According to PBEsol, AsNiO₄ (I4₁md, No. 109) has a magnetization M of 0.16 μB per atom.
According to r²SCAN, NTiV (P2₁/c, No. 14) has an average Bader volume of Ti of 11.0 Å3, an average Bader volume of V of 12.1 Å3 and an average Bader volume of N of 10.5 Å3.